Calculated properties

Formula & Space group & Functional & Result \\
\hline
Hf2GeSiO8 & P-4m2 & WC & volume of the conventional unit cell (12 atoms) 142.7 Å³; volume per atom 11.90 Å³ \\
Re$_3$CN & P6$_3$mc & r2SCAN & unit cell volume (10 atoms) 108.9 Å³ \\